Calculated properties

At the DFT-PBEsol level, marrite (PbAgAsS3) shows a volume of the conventional unit cell of 536.8 Å³ and a number of formula units Z of 4.
At the SevenNet-l3i5 (machine-learned potential) level, ordered Mg0.75Zn0.25Se (Cm) shows a conventional cell volume (16 atoms) of 419.9 Å³.
At the PET-OMat-S (machine-learned potential) level, Sn2ZnCa4 (R-3m) shows a conventional cell volume (hexagonal axes) of 650.9 Å³, a number of atoms in the cell of 21 and a volume per atom of 31.00 Å³.
At the PET-OMat-S (machine-learned potential) level, AgCuNiSn (Pm) shows a unit-cell volume of 124.2 Å³, a number of atoms in the cell of 8 and a volume per atom of 15.53 Å³.
According to LAK, Cu3N (Pm-3m) has a unit cell volume of 57.80 Å³ and a number of atoms in the cell of 4.
According to hybrid DFT (HSE06), AlIrHfMg (F-43m) has a volume of the unit cell of 258.3 Å³ and a number of formula units Z of 4.
At the DFT-PBEsol level, Lu6Zn4CdSi (Cmmm) shows a unit-cell volume (Z = 2) of 491.4 Å³.
At the hybrid DFT (HSE06) level, Mn3Ti9CN2 (P-3m1) shows a unit cell volume of 213.1 Å³ and a number of formula units Z of 1.
At the r²SCAN+rVV10 level, Ca2K2Si2O7 (P63/mmc) shows a unit-cell volume (Z = 2) of 394.9 Å³.
At the DFT (r2SCAN) level, Zr2HfCN2 (P3m1) shows a unit cell volume of 73.30 Å³ and a number of formula units Z of 1.
At the GFN1-xTB (tight binding) level, VMo2WS8 (Pmm2) shows a volume of the unit cell (Z = 1) of 201.5 Å³.
According to DFT (r2SCAN), CeNiC2 (Amm2) has a cell volume of 105.4 Å³ and a number of formula units Z of 2.
At the vdW-DF3-opt1 level, LiAg2NbSe3S (Cm) shows a cell volume (16 atoms) of 439.8 Å³.
At the DFT (LDA) level, ZrTl2Br6 (C2/m) shows a cell volume of 527.4 Å³ and a number of atoms in the cell of 18.
According to DFT (LDA), BaAu4S6 (R-3m) has a unit-cell volume (hexagonal axes, 33 atoms) of 1017 Å³ and a volume per atom of 30.82 Å³.
At the DFT-PBEsol level, Al3N2Sb (I-4m2) shows a volume of the conventional unit cell of 186.8 Å³ and a number of atoms in the cell of 12.
According to DFT-PBEsol, Na2KAsO4 (I-42m) has a cell volume (16 atoms) of 241.3 Å³.
At the r²SCAN+rVV10 level, γ-Sr2GeSe4 shows a volume of the unit cell of 806.4 Å³ and a number of formula units Z of 4.
At the r²SCAN+D3(BJ) level, Pt3SeS5 (R3) shows a unit cell volume (hexagonal axes) of 512.0 Å³ and a number of atoms in the cell of 27.
According to hybrid DFT (HSE06), GaZn3OF7 (Imm2) has a unit cell volume of 277.2 Å³ and a number of formula units Z of 2.
At the DFT (r2SCAN) level, PrOs4P12 (Im-3) shows a cell volume V of 532.4 Å³ and a number of atoms in the cell of 34.
At the r²SCAN+D4 level, claudetite II (As2O3) (P21/c) shows a unit-cell volume (20 atoms) of 324.8 Å³ and a volume per atom of 16.24 Å³.
At the EAM (force field) level, Pt4AuCu (P4/mmm) shows a conventional cell volume (6 atoms) of 88.20 Å³.
At the MS1 level, Sb (P4/mmm) shows a cell volume V of 28.96 Å³ and a number of atoms in the cell of 1.